Calculated properties

| Formula | Symmetry | Theory | Result |
|---|---|---|---|
| CaLa2Sb2 | P4/mbm, No. 127 | r²SCAN+rVV10 | energy above the convex hull 0.0 meV atom⁻¹; crystal binding energy relative to isolated atoms 4.52 eV atom⁻¹; electronic density of states at the Fermi level N(E_F) 0.30 per eV per atom; γ_band 3.55 mJ/(mol K²); calculated density 5.79 g/cm^3; formation energy per atom including spin-orbit coupling -1.274 eV atom⁻¹ |
| CeGd4N5 | I4/m | DFT (r2SCAN) | energy above the convex hull 2 meV atom⁻¹; crystal binding energy relative to isolated atoms 6.17 eV atom⁻¹; electronic density of states at the Fermi level N(E_F) 0.46 per eV per atom; γ_band 10.8 mJ/(mol K²); calculated density 8.98 g/cm^3 |
| TiMn2Pd8 | C2/m, No. 12 | DFT (r2SCAN) | energy above the convex hull 42 meV atom⁻¹; crystal binding energy relative to isolated atoms 4.46 eV atom⁻¹; electronic density of states at the Fermi level N(E_F) 0.45 per eV per atom; γ_band 11.7 mJ/(mol K²); calculated density 10.25 g/cm^3 |
| Ba3Ti2TaO9 | P-3m1, No. 164 | r²SCAN+U | energy above the convex hull 3 meV atom⁻¹; electronic density of states at the Fermi level N(E_F) 0.14 per eV per atom; γ_band 5.0 mJ/(mol K²); calculated density 6.98 g/cm^3; formation energy per atom including spin-orbit coupling -3.396 eV atom⁻¹ |
| TiNbVZn | P4mm, No. 99 | DFT (r2SCAN) | energy above the convex hull 90 meV atom⁻¹; crystal binding energy relative to isolated atoms 4.38 eV atom⁻¹; electronic density of states at the Fermi level N(E_F) 1.02 per eV per atom; γ_band 9.60 mJ/(mol K²); calculated density 6.82 g/cm^3 |
| Nb3MnFe8 | R3m | DFT (r2SCAN) | energy above the convex hull 4 meV atom⁻¹; crystal binding energy relative to isolated atoms 5.04 eV atom⁻¹; electronic density of states at the Fermi level N(E_F) 0.73 per eV per atom; γ_band 20.8 mJ/(mol K²); calculated density 8.06 g/cm^3 |
| BaCaPtSi3 | Fmmm, No. 69 | DFT (r2SCAN) | energy above the convex hull 44 meV atom⁻¹; crystal binding energy relative to isolated atoms 4.73 eV atom⁻¹; electronic density of states at the Fermi level N(E_F) 0.38 per eV per atom; γ_band 5.46 mJ/(mol K²); calculated density 5.38 g/cm^3; formation energy per atom including spin-orbit coupling -0.758 eV atom⁻¹ |
| Tl2IrBr2Cl4 | C2/m, No. 12 | r²SCAN+rVV10 | energy above the convex hull 4 meV atom⁻¹; crystal binding energy relative to isolated atoms 3.16 eV atom⁻¹; electronic density of states at the Fermi level N(E_F) 0.60 per eV per atom; γ_band 12.78 mJ/(mol K²); calculated density 6.38 g/cm^3; formation energy per atom including spin-orbit coupling -0.865 eV atom⁻¹ |
| Li2Y2Ge3 | Cmcm | DFT (r2SCAN) | energy above the convex hull 0.0 meV atom⁻¹; crystal binding energy relative to isolated atoms 4.05 eV atom⁻¹; electronic density of states at the Fermi level N(E_F) 0.20 per eV per atom; γ_band 3.36 mJ/(mol K²); calculated density 5.08 g/cm^3 |
| NiCu3 | R-3m, No. 166 | DFT (r2SCAN) | energy above the convex hull 68 meV atom⁻¹; crystal binding energy relative to isolated atoms 4.02 eV atom⁻¹; electronic density of states at the Fermi level N(E_F) 0.47 per eV per atom; γ_band 4.40 mJ/(mol K²); calculated density 9.27 g/cm^3 |
| YFe2P2 | I4/mmm, No. 139 | DFT (r2SCAN) | energy above the convex hull 53 meV atom⁻¹; crystal binding energy relative to isolated atoms 4.94 eV atom⁻¹; electronic density of states at the Fermi level N(E_F) 0.36 per eV per atom; γ_band 4.20 mJ/(mol K²); calculated density 6.27 g/cm^3 |
| Fe2IrSi | P4mm | DFT (r2SCAN) | energy above the convex hull 78 meV atom⁻¹; crystal binding energy relative to isolated atoms 5.60 eV atom⁻¹; electronic density of states at the Fermi level N(E_F) 0.30 per eV per atom; γ_band 2.84 mJ/(mol K²); calculated density 11.41 g/cm^3; formation energy per atom including spin-orbit coupling -0.311 eV atom⁻¹ |